Compound	Space group	Functional	Result
YGeB	P-6m2	r2SCAN	unit-cell volume 47.46 Å³; number of atoms in the cell 3
Ge1 O4 Ti1	I$\bar{4}$m2, no. 119	SG4	unit-cell volume (12 atoms) 132.6 Å³